Simulation summary

* MnPt₄Ag [P4/mmm]: r2SCAN volume of the unit cell 184.4 Å³, number of atoms in the cell 12
* Sr₃Al₂In₄ [C2/m]: PBEsol volume of the unit cell 504.1 Å³, number of atoms in the cell 18
* yttrium sulfide (Y₂S₃) [R3̄m]: r²SCAN+rVV10 volume of the unit cell (hexagonal axes, Z = 3) 379.9 Å³
* Pb₃Sn₃Te₂Se₄ [Cm]: MACE-MPA-0 (machine-learned potential) volume of the unit cell (Z = 4) 1491 Å³, volume per atom 31.07 Å³
* ZrNb2MoGe4 [R-3m]: PET-OMAD-S (machine-learned potential) volume of the unit cell (hexagonal axes) 403.6 Å³, number of formula units Z 3
* Ba₃CoO₄ [C2/c]: r²SCAN+U volume of the unit cell (32 atoms) 596.5 Å³, volume per atom 18.64 Å³
* Na₃Y₄AgSe₄S₄ [Cm]: r2SCAN volume of the unit cell 765.8 Å³, number of atoms in the cell 32
* PdAgC2 [P63/mmc]: r²SCAN+rVV10 volume of the unit cell 100.3 Å³, number of atoms in the cell 8
* Sc₃CrO₆ [R3̄]: HSE06 volume of the unit cell (hexagonal axes) 678.0 Å³, number of formula units Z 6
* InGa₅N₆ [Cm]: LDA volume of the unit cell (Z = 2) 283.2 Å³, volume per atom 11.80 Å³
* Ba2Au4Sn2SeS5Te2 [P1]: PET-OMat-S+D3(BJ) (machine-learned potential) volume of the unit cell 452.1 Å³, number of formula units Z 1
* TaNb₃Ni₂ [Fmm2]: r2SCAN volume of the unit cell 373.2 Å³, number of formula units Z 4, volume per atom 15.55 Å³